According to DFT (r2SCAN), B1 Si1 W1 (space group No. 186) has a ΔH_f of -0.08 eV/atom.
According to DFT (r2SCAN), Ba4 Cu3 O9 Ti1 (space group No. 223) has a ΔH_f of -2.30 eV/atom.
According to DFT (r2SCAN), a random alloy of Sc5Si0.75Sn2.25 (space group P63/mcm) has a ΔH_f of -0.75 eV/atom.
At the DFT (r2SCAN) level, Ca5S4Se (space group C2/m) shows a ΔH_f of -2.44 eV/atom.